Computed values

According to r²SCAN, hexagonal Yb$_5$Pt$_3$ in P6$_3$/mcm has a colour CIELAB (L*) of 81, a colour CIELAB (a*) of -3, a colour CIELAB (b*) of 2 and a colour CIELAB (C*) of 4.

At the r²SCAN level, orthorhombic Y$_3$CuAl$_4$ in Pmmn shows a colour CIELAB (L*) of 78, a colour CIELAB (a*) of 1, a colour CIELAB (b*) of 4 and a colour CIELAB (C*) of 4.

At the r2SCAN+rVV10 level, BaTaP in P4/nmm shows a colour CIELAB (L*) of 65, a colour CIELAB (a*) of -1, a colour CIELAB (b*) of -7 and a colour CIELAB (C*) of 7.

According to r²SCAN, hexagonal Sc$_3$Ru$_3$BP$_2$ in P$\bar{6}$2m has a colour CIELAB (L*) of 78, a colour CIELAB (a*) of 0.00, a colour CIELAB (b*) of 5 and a colour CIELAB (C*) of 5.